Calculated properties

With DFT-HSE06, we obtain for Al substituting for Ga next to a Ga vacancy (Al_{Ga}–V_{Ga}) in indium gallium zinc oxide (P2/m, No. 10) (chemically ordered alloy) (remark: Al_Ga–v_Ga can rearrange into a lower defect; shallow levels aren't counted) a lowest stable net charge of -3 e. With DFT-HSE06, we obtain for Sr substituting for Zr next to Y substituting for Zr (Sr_{Zr}–Y_{Zr}) in monoclinic zirconium(IV) oxide (P2₁/c, No. 14) (remark: shallow levels aren't counted) a lowest stable net charge of -3 e. Calculations on Al on Zr's site in HfZrO4 (Pc) (an ordered alloy) with DFT-HSE06 (remark: shallow levels aren't counted) yield a lowest stable net charge of -1 e. With DFT-HSE06, we obtain for N on As's site next to S on As's site in zinc-blende GaAs (F-43m) (remark: the host may rearrange around N_As–S_As(-1); shallow levels aren't counted) a lowest stable net charge of -1 e.